DFT results

C5H8BrCuF2NO2 (#11) by r2SCAN+rVV10 -> energy above the convex hull 209 meV atom⁻¹, cohesive energy E_c 4.35 eV/atom, ρ 2.38 g/cm³
(N2H5)2(C2N8) (#2) by r2SCAN+rVV10 -> energy above the convex hull 240 meV atom⁻¹, cohesive energy E_c 4.00 eV/atom, ρ 1.61 g/cm³